| compound | space group | theory | remark | total magnetic moment per atom [Bohr magnetons per atom] |
|---|---|---|---|---|
| rhombohedral HoCu3Cl6 | R3 | r2SCAN | 4f moments left out | 0.00 |
| Cu2PtBr6 | P-31m | r2SCAN+rVV10 | - | 0.00 |
| rhombohedral Sr2Hg2Te | R-3m | r2SCAN+rVV10 | - | 0.00 |
| tetragonal NbCoGeH | P4/nmm | r2SCAN | - | 0.00 |
| orthorhombic Ca5Sb3F | Pnma | r2SCAN | - | 0.00 |
| triclinic LiCu3Tc2O6 | P-1 | r2SCAN+rVV10 | - | 0.00 |
| rhombohedral AgPbBr3 | R-3 | r2SCAN+rVV10 | - | 0.00 |
| trigonal AgC2N3 | P3121 | r2SCAN+rVV10 | - | 0.00 |
| millerite (NiS) | R3m | PBE | - | 0.00 |
| hcp YH3 | P63cm | r2SCAN | - | 0.00 |
| hexagonal Al5C3N | P63mc | r2SCAN | - | 0.00 |
| tetragonal Ba2CaHg2 | P4/mbm | r2SCAN+rVV10 | - | 0.14 |
| orthorhombic ScAlB4 | Immm | r2SCAN | - | 0.00 |
| monoclinic Na5Mn6Sb4As2 | Cm | r2SCAN | - | 0.00 |
| tetragonal PtVO4 | I41md | PBE+U | - | 0.00 |
| rhombohedral ScSn2TaO6 | R3 | HSE06+D3 | - | 0.00 |